CuSrSeF [P4/nmm, No. 129]
functional: DFT (LDA)
hole mass (harmonic mean over directions): 0.582 m_e

BaCuTeF [P4/nmm], on the lattice of BaCuSeF
functional: DFT (LDA)
hole mass (harmonic mean over directions): 0.399 m_e